Simulation summary

Calculations on rubidium hexafluorophosphate (RbPF6) [#166] with DFT-r2SCAN yield a calculated minimum direct energy gap of 8.61 eV.